First-principles data

P213 CoSi(110) on F-43m AlSb(110) / r2SCAN+rVV10 (remark: this method failed a lab check: work of separation) / interface separation energy 1.67 J/m^2
Rb2AgSc3F12 (R-3m) / r2SCAN / Rb-site V_zz 0.59 ×10²¹ V/m² / η of the EFG at Rb 0.00 / abs(C_Q) for Rb 1.90 MHz / position of the highest-frequency peak in the rubidium NQR spectrum 0.952 MHz / Ag-site V_zz 9.31 ×10²¹ V/m² / η of the EFG at Ag 0.00
Ge(BF4)2 (C2/m) / r2SCAN+rVV10 / d_NN(B–F) 1.38 Å / d_NN(Ge–F) 2.29 Å
ordered Zr0.5Ti0.5Ni3 (Cmmm) / r2SCAN+rVV10 / ΔE_f -0.4 eV atom⁻¹
ordered Hf0.75Zr0.25C(110) slab (P4/mmm), 4.6 Å film / r2SCAN / surface energy 1.9 J/m^2
ZnNi7Fe16O32 (P1) / r2SCAN+U / E above hull 3 meV/atom / crystal density 5.33 g/cm^3
Cu2SiS2Te (Imm2), at 8 GPa / r2SCAN (remark: without LO-TO splitting) / highest-frequency Γ mode without LO–TO splitting 568 cm-1
In2ZrF6 (P-3m1) / r2SCAN+rVV10 / cell volume per atom 20 Å³/atom